Calculated properties

CaNi2RhB (P4/mmm); r²SCAN; B quadrupolar coupling magnitude: 0.133 MHz; max. NQR freq. (B): 0.066 MHz
CoMn2Ti2S8 (C2/m); r²SCAN; Mn quadrupolar coupling magnitude: 14.4 MHz; max. NQR freq. (Mn): 4.26 MHz; principal EFG component V_zz at the Ti site: -2.58 ×10²¹ V/m²; quadrupole asymmetry parameter for titanium: 0.70; Ti quadrupolar coupling magnitude: 15.4 MHz; max. NQR freq. (Ti): 3.13 MHz
Na3VOS3 (Cmc21); r²SCAN; O quadrupolar coupling magnitude: 0.278 MHz; max. NQR freq. (O): 0.078 MHz
Hf2ZrNiPd3As4 (Pm); r²SCAN; Ni quadrupolar coupling magnitude: 8.30 MHz; max. NQR freq. (Ni): 4.29 MHz
Ca2Pd5Zn2In (P4/mbm); r²SCAN; Zn quadrupolar coupling magnitude: 15.1 MHz; max. NQR freq. (Zn): 4.52 MHz; principal EFG component V_zz at the In site: 1.41 ×10²¹ V/m²; quadrupole asymmetry parameter for indium: 0.00; In quadrupolar coupling magnitude: 26.4 MHz; max. NQR freq. (In): 4.40 MHz
Cu(O2)F3 (P2/m); r2SCAN+rVV10; O quadrupolar coupling magnitude: 7.81 MHz; max. NQR freq. (O): 2.32 MHz
MnPt7Sb2 (I4/mmm); r²SCAN; Sb quadrupolar coupling magnitude: 55.4 MHz; max. NQR freq. (Sb): 16.6 MHz
Sc5Ge3S (P63/mcm); r²SCAN; S quadrupolar coupling magnitude: 3.12 MHz; max. NQR freq. (S): 1.56 MHz
MgPd3B (Cc); r²SCAN; B quadrupolar coupling magnitude: 0.598 MHz; max. NQR freq. (B): 0.306 MHz
Ba2NiAuN (P4/mmm); r²SCAN; Ni quadrupolar coupling magnitude: 6.91 MHz; max. NQR freq. (Ni): 3.45 MHz; principal EFG component V_zz at the N site: -2.29 ×10²¹ V/m²; quadrupole asymmetry parameter for nitrogen: 0.00; N quadrupolar coupling magnitude: 1.13 MHz; max. NQR freq. (N): 0.850 MHz
ZnCoTi(PO4)3 (R3c); r2SCAN+U; Co quadrupolar coupling magnitude: 214 MHz; max. NQR freq. (Co): 45.9 MHz; principal EFG component V_zz at the Ti site: 0.34 ×10²¹ V/m²; quadrupole asymmetry parameter for titanium: 0.00; Ti quadrupolar coupling magnitude: 2.03 MHz; max. NQR freq. (Ti): 0.435 MHz
C14H12ClCoN11 (P21); r2SCAN+rVV10; Cl quadrupolar coupling magnitude: 7.78 MHz; max. NQR freq. (Cl): 4.14 MHz
RbBeSnBr5 (C2/c); r2SCAN+rVV10; Be quadrupolar coupling magnitude: 0.052 MHz; max. NQR freq. (Be): 0.026 MHz; principal EFG component V_zz at the Sn site: -10.9 ×10²¹ V/m²; quadrupole asymmetry parameter for tin: 0.28
TlPbUCl6 (P-31c); r2SCAN+U; Cl quadrupolar coupling magnitude: 9.47 MHz; max. NQR freq. (Cl): 4.94 MHz
Zr6Bi2Sb (P-62m); r²SCAN; Sb quadrupolar coupling magnitude: 120 MHz; max. NQR freq. (Sb): 36.0 MHz
In6GaBi2 (Amm2); r2SCAN+rVV10; Bi quadrupolar coupling magnitude: 211 MHz; max. NQR freq. (Bi): 35.0 MHz
RbGaAl2I8 (P-3); r2SCAN+rVV10; Ga quadrupolar coupling magnitude: 1.92 MHz; max. NQR freq. (Ga): 0.961 MHz; principal EFG component V_zz at the Al site: -0.169 ×10²¹ V/m²; quadrupole asymmetry parameter for aluminum: 0.00; Al quadrupolar coupling magnitude: 0.601 MHz; max. NQR freq. (Al): 0.180 MHz
CaLaNi4Ge4 (P4/mmm); r²SCAN; La quadrupolar coupling magnitude: 3.73 MHz; max. NQR freq. (La): 0.799 MHz; principal EFG component V_zz at the Ni site: 0.24 ×10²¹ V/m²; quadrupole asymmetry parameter for nickel: 0.59; Ni quadrupolar coupling magnitude: 0.944 MHz; max. NQR freq. (Ni): 0.498 MHz
Sc2MgRuC (P4/mmm); r²SCAN; Mg quadrupolar coupling magnitude: 3.58 MHz; max. NQR freq. (Mg): 1.07 MHz; principal EFG component V_zz at the Ru site: -19.2 ×10²¹ V/m²; quadrupole asymmetry parameter for ruthenium: 0.00; Ru quadrupolar coupling magnitude: 214 MHz; max. NQR freq. (Ru): 64.2 MHz
MnPd2Zn (I4/mmm); r²SCAN; Pd quadrupolar coupling magnitude: 76.7 MHz; max. NQR freq. (Pd): 23.0 MHz; principal EFG component V_zz at the Zn site: -1.26 ×10²¹ V/m²; quadrupole asymmetry parameter for zinc: 0.00; Zn quadrupolar coupling magnitude: 3.72 MHz; max. NQR freq. (Zn): 1.12 MHz
HfTi2AlC (P4/mmm); r²SCAN; Ti quadrupolar coupling magnitude: 76.0 MHz; max. NQR freq. (Ti): 16.3 MHz; principal EFG component V_zz at the Al site: 0.68 ×10²¹ V/m²; quadrupole asymmetry parameter for aluminum: 0.00; Al quadrupolar coupling magnitude: 2.42 MHz; max. NQR freq. (Al): 0.725 MHz
Hf2ZrRh3 (P4/mmm); r²SCAN; Zr quadrupolar coupling magnitude: 22.0 MHz; max. NQR freq. (Zr): 6.60 MHz
Ba3BiSb2O9 (P-3m1); r²SCAN; Sb quadrupolar coupling magnitude: 52.0 MHz; max. NQR freq. (Sb): 15.6 MHz
VCoAl2 (P4/mmm); r²SCAN; Co quadrupolar coupling magnitude: 39.1 MHz; max. NQR freq. (Co): 8.37 MHz; principal EFG component V_zz at the Al site: -0.77 ×10²¹ V/m²; quadrupole asymmetry parameter for aluminum: 0.05; Al quadrupolar coupling magnitude: 2.74 MHz; max. NQR freq. (Al): 0.820 MHz
RbHIF7 (P-1); r²SCAN; H quadrupolar coupling magnitude: 0.138 MHz; max. NQR freq. (H): 0.104 MHz; principal EFG component V_zz at the I site: -32.6 ×10²¹ V/m²; quadrupole asymmetry parameter for iodine: 0.04; I quadrupolar coupling magnitude: 542 MHz; max. NQR freq. (I): 162 MHz
La2MgRh4Ga3 (P-4m2); r²SCAN; Mg quadrupolar coupling magnitude: 1.78 MHz; max. NQR freq. (Mg): 0.533 MHz
La3NiPt2ZnSn2 (Amm2); r²SCAN; Zn quadrupolar coupling magnitude: 5.57 MHz; max. NQR freq. (Zn): 1.64 MHz; principal EFG component V_zz at the Sn site: 11.5 ×10²¹ V/m²; quadrupole asymmetry parameter for tin: 0.91
LaCr(PO4)2 (P-3); r2SCAN+U; Cr quadrupolar coupling magnitude: 5.01 MHz; max. NQR freq. (Cr): 2.51 MHz; principal EFG component V_zz at the P site: -0.74 ×10²¹ V/m²; quadrupole asymmetry parameter for phosphorus: 0.00
ScIrZn (P-62m); r²SCAN; Zn quadrupolar coupling magnitude: 16.4 MHz; max. NQR freq. (Zn): 4.52 MHz
Zr2InGa2 (P4/mbm); r²SCAN; In quadrupolar coupling magnitude: 56.1 MHz; max. NQR freq. (In): 9.35 MHz; principal EFG component V_zz at the Ga site: -6.01 ×10²¹ V/m²; quadrupole asymmetry parameter for gallium: 0.63; Ga quadrupolar coupling magnitude: 24.9 MHz; max. NQR freq. (Ga): 13.2 MHz
ScNi5B2 (Immm); r²SCAN; B quadrupolar coupling magnitude: 0.543 MHz; max. NQR freq. (B): 0.281 MHz
MnGaIrO6 (C2/c); r2SCAN+U; Ga quadrupolar coupling magnitude: 5.59 MHz; max. NQR freq. (Ga): 3.02 MHz